r2SCAN meta-GGA run on Pd7Ag (Fm-3m, no. 225) finished: net moment = 1.97 μB per formula unit
r2SCAN+rVV10 run on EuCdSb2 (I4/mmm, no. 139) finished: net moment = 0.00 μB per formula unit
r2SCAN meta-GGA run on BiCuS2 (Cmc2_1, no. 36) finished: net moment = 0.00 μB per formula unit
r2SCAN meta-GGA run on NiV3S6 (C2/m, no. 12) finished: net moment = 3.0 μB per formula unit
PBE0 run on lithium orthotantalate (Pmn2_1, no. 31) finished: net moment = 0.00 μB per formula unit
r2SCAN meta-GGA run on CuFeS2 (Pmc21) finished: net moment = 0.00 μB per formula unit
r2SCAN meta-GGA run on KBiS2 (C2/m) finished: net moment = 0.00 μB per formula unit
r2SCAN meta-GGA run on Cu3SnP7 (P21/m) finished: net moment = 0.00 μB per formula unit
r2SCAN meta-GGA run on Y2CrRu3 (P6_3/mmc, no. 194) finished: net moment = 0.00 μB per formula unit
r2SCAN meta-GGA run on Na2In2RhO6 (C2/m, no. 12) finished: net moment = 1.00 μB per formula unit
r2SCAN meta-GGA run on Ni2Be2Si (I4/mmm, no. 139) finished: net moment = 0.00 μB per formula unit
r2SCAN+rVV10 run on Sr3Rh2Sb2 (Pbcm, no. 57) finished: net moment = 0.00 μB per formula unit
r2SCAN meta-GGA run on K2CoS2 (Ibam) finished: net moment = 0.00 μB per formula unit
GAM run on PdRu6Sn4 (P3m1) (remark: another spin order may be lower) finished: net moment = 2.95 μB per formula unit
GGA-PBE run on CaCoO2 (P4/mmm) (remark: another spin order may be lower) finished: net moment = 2.05 μB per formula unit
rSCAN run on AlFeO3 (R-3c) (remark: another spin order may be lower) finished: net moment = 5.0 μB per formula unit
r2SCAN+rVV10 run on BaLaO (P4/nmm) (remark: the magnetic order is undecided) finished: net moment = 0.69 μB per formula unit
r2SCAN+U+rVV10 run on AgMnSbBr6 (P312, no. 149) (remark: the magnetic order is undecided) finished: net moment = 0.00 μB per formula unit
r2SCAN+rVV10 run on TeF6 (Pnma) finished: net moment = 0.00 μB per formula unit
r2SCAN meta-GGA run on Ti6Ni7 (R-3m, no. 166) finished: net moment = 0.00 μB per formula unit
r2SCAN+rVV10 run on Cs3CeNp3S8 (R-3m, no. 166) finished: net moment = 12.0 μB per formula unit
r2SCAN+U run on Cu3Cr4(PO4)6 (P-1, no. 2) finished: net moment = 0.00 μB per formula unit
GGA-PBE run on K2OsF5Br (I4mm, no. 107) (remark: another spin order may be lower) finished: net moment = 2.00 μB per formula unit
r2SCAN meta-GGA run on AlSn2Ge2TaO12 (Cmm2, no. 35) finished: net moment = 0.00 μB per formula unit